DFT results

Q: What does r2SCAN meta-GGA give for the (110) surface of MnNi2Zn (Fm-3m) (4.0 Å film)?
A: The surface energy is 1.84 J/m².

Task: estimate the r2SCAN meta-GGA result for a (110) slab of cubic columbium carbide (outermost layer NbC, subsurface NbC).
Answer: surface energy 3.17 J/m²
When NbC (Fm-3m) is measured, the mean surface energy is 2.35 J/m².